First-principles data

- W3Ni (space group No. 225): PBEsol cell volume 233.1 Å³, number of formula units Z 4
- lonsdaleite elemental silicon: PBE conventional cell volume 81.68 Å³, number of atoms in the cell 4, volume per atom 20.42 Å³
- Hf2SnSSe5 (space group P3m1): rev-vdW-DF2 volume of the conventional unit cell 224.6 Å³, number of formula units Z 1
- Sn3GaBa2 (space group No. 25): r²SCAN volume of the unit cell (Z = 1) 204.6 Å³
- Zr4AlC2Bi (space group No. 187): r²SCAN unit cell volume 144.6 Å³, number of atoms in the cell 8
- InGa3AlSb5 (space group R3m): HISS unit-cell volume (hexagonal axes) 889.2 Å³, number of formula units Z 3
- In3PSb2 (space group No. 139): PBE conventional cell volume 319.1 Å³, number of atoms in the cell 12
- Rb2TeBr2Cl2I2 (space group No. 12): LDA cell volume (Z = 2) 567.6 Å³
- PdOs3Li3O8 (space group No. 166): r²SCAN unit cell volume (hexagonal axes) 464.5 Å³, number of formula units Z 3
- rock-salt GaN (space group Fm-3m): LDA unit-cell volume 74.55 Å³, number of formula units Z 4
- SnPd2Mg (space group No. 225): r²SCAN volume of the unit cell 267.2 Å³, number of atoms in the cell 16
- Ga6AgCu6 (space group No. 71): r²SCAN unit cell volume 364.8 Å³, number of atoms in the cell 26
- NaLiRa2Ag2As4 (space group C222): PBEsol volume of the unit cell 472.9 Å³, number of formula units Z 2
- SnAlGa2 (space group No. 166): r²SCAN cell volume V (hexagonal axes, 12 atoms) 241.1 Å³
- FeKF6 (space group No. 166): r2SCAN+rVV10 unit-cell volume (hexagonal axes) 318.6 Å³, number of formula units Z 3
- Cd2Zn2SnGeO8 (space group Pmm2): MACE-MPA-0+D3(BJ) (machine-learned potential) volume of the conventional unit cell 175.7 Å³, number of formula units Z 1
- Hg7MgSSe7 (space group No. 156): GAM unit cell volume 505.3 Å³, number of formula units Z 1
- Al4Sr5 (space group No. 12): r²SCAN cell volume 628.9 Å³, number of atoms in the cell 18, volume per atom 34.94 Å³
- AlBi3O6 (space group No. 36): r²SCAN volume of the unit cell (40 atoms) 598.4 Å³
- magnesium metastannate (space group No. 38): MS1 conventional cell volume (10 atoms) 169.3 Å³, volume per atom 16.93 Å³
- Al2PtTa6 (space group No. 189): PBEsol cell volume V (Z = 1) 155.0 Å³
- HgMgSeTe (space group No. 25): PBEsol+D3 conventional cell volume 121.2 Å³, number of formula units Z 1, volume per atom 30.29 Å³
- Mo3LaN5 (space group No. 4): r²SCAN unit cell volume (36 atoms) 442.1 Å³
- NaCsSe (space group No. 131): PBEsol volume of the unit cell (6 atoms) 237.2 Å³